Formula	Space group	Theory	Result
Lu	P63/mmc	PBE	conventional cell volume (2 atoms) 58.24 Å³
IrSb2	P21/c, No. 14	PBEsol	cell volume (Z = 4) 263.6 Å³
BaPd2Au	R-3m, No. 166	PBEsol	unit-cell volume (hexagonal axes) 287.4 Å³; number of formula units Z 3
Ga3AlP4	P-4m2, No. 115	PET-MAD-S 1.6 (machine-learned potential)	cell volume V 162.4 Å³; number of formula units Z 1